First-principles data

At the optB86b-vdW level, MgCdBr4 (space group R-3m) shows a volumetric mass density of 4.53 g cm⁻³ and an energy relative to competing phases of 5 meV per atom. According to r²SCAN, Sc2CBr (space group P6_3/mmc, #194) has a magnetization M of 0.00 Bohr magnetons per atom. At the r²SCAN level, Cu2BeSiSe4 (space group Pmn2_1, #31) shows a magnetization M of 0.00 Bohr magnetons per atom. At the r²SCAN level, CsKPdI6 (space group F-43m, #216) shows a volumetric mass density of 3.84 g cm⁻³, an energy relative to competing phases of 159 meV per atom and a crystal binding energy relative to isolated atoms of 2.21 eV per atom. At the rigid-ion Morse (force field) level, Mg2ZnO3 (space group I4/mmm, #139) (+2.25% biaxial strain in the (001) plane) shows an average volume per atom of 9.6 Å³ per atom. At the PBEsol level, Sr3Ca (space group Pm-3m, #221) shows a volumetric mass density of 2.570 g cm⁻³, an average nearest-neighbor distance of 4.105 Å, an a-axis length of 5.806 Å, a mean Ca–neighbor distance (12 nearest neighbors) of 4.105 Å and a mean Sr–neighbor distance (12 nearest neighbors) of 4.105 Å. At the PBEsol+D3 level, H12CuSnN2O6 (space group P-1, #2) (+3% biaxial strain in the (100) plane, other dimensions held) (remark: doubtful) shows a mh* (harmonic average over directions) of 3.330 m₀. At the HSE06 level, a neutral Al vacancy (next to 1 Al and 3 Se) in a sheet of Al2SeS (36-atom cell) shows a calculated max. energy gap near EF of 2.064 eV, a calculated E_gap (HOMO-LUMO) of 0.147 eV, a net spin magnetisation per cell of 1 μ_B and a largest local magnetic moment (spin contribution) of 0.084 μ_B.